Computed values

Pm-3m YZn(110) on Fm-3m Co2FeGa(110)
functional: r2SCAN+rVV10
work of separation: 3.09 J/m²
shortest distance across: 2.40 Å
contact potential: -1.04 eV

cubic Ag(100) on tetragonal Mo2N(001)
functional: r2SCAN+rVV10
work of separation: 2.60 J/m²
shortest distance across: 2.32 Å
contact potential: 0.631 eV

Pna21 BeSiN2(010) on P-421m AgYTe2(100)
functional: r2SCAN+rVV10
work of separation: 0.615 J/m²
shortest distance across: 2.41 Å
interface dipole: -0.678 eV

Pnma TiSi(001) on Pm-3n Nb3Sn(111)
functional: r2SCAN+rVV10
work of separation: 3.58 J/m²
shortest distance across: 2.46 Å
contact potential: 0.25 eV

Pmc21 AlInN2(100) [wurtzite (11-20)] on I-42d MgGeAs2(100)
functional: r2SCAN+rVV10
work of separation: 1.67 J/m²
shortest distance across: 1.86 Å
interface dipole: 0.41 eV

Au(001) bonded to YB6(111)
functional: r2SCAN+rVV10
work of separation: 1.97 J/m²
work of adhesion (at most twice the metal's surface energy): 1.97 J/m²
contact angle: 66 degrees
spacing: 1.76 Å

cubic LiTl(100) on cubic Li(100), fit 3
functional: r2SCAN+rVV10
work of separation: 1.66 J/m²
shortest distance across: 2.88 Å
contact potential: 0.717 eV

cubic TbTe(100) on tetragonal Nb3Si2(100)
functional: r2SCAN+rVV10
work of separation: 1.80 J/m²
shortest distance across: 2.80 Å
contact potential: -0.0828 eV

orthorhombic Sr3As4(110) on tetragonal MgGeP2(001)
functional: r2SCAN+rVV10
work of separation: 1.19 J/m²
shortest distance across: 2.29 Å
interface dipole: -1.80 eV

orthorhombic AgCuS(010) on cubic RbGeI3(110)
functional: r2SCAN+rVV10
work of separation: 0.495 J/m²
shortest distance across: 2.62 Å
interface dipole: 1.02 eV

tetragonal Ta2B(101) on cubic GaN(110)
functional: r2SCAN+rVV10
remark: this method failed a lab check: work of separation
work of separation: 3.70 J/m²

cubic Al(110) on cubic Mo3Al2C(110)
functional: r2SCAN+rVV10
work of separation: 3.29 J/m²
shortest distance across: 2.57 Å
contact potential: -0.0300 eV

Pm-3m SrTiO3(100) on F-43m CdSe(100)
functional: r2SCAN+rVV10
work of separation: 0.680 J/m²
shortest distance across: 2.19 Å
interface dipole: -1.96 eV

cubic Mo(110) on trigonal CaSb2O6(11-20)
functional: r2SCAN+rVV10
remark: this method failed a lab check: work of separation
work of separation: 3.86 J/m²

P42/mnm SnO2(100) on Fd-3m Ge(110)
functional: r2SCAN+rVV10
work of separation: 1.56 J/m²
shortest distance across: 1.82 Å
interface dipole: 1.07 eV

trigonal Te(10-10) on orthorhombic BaAu2P4(011)
functional: r2SCAN+rVV10
work of separation: 0.712 J/m²
shortest distance across: 2.45 Å
interface dipole: -0.383 eV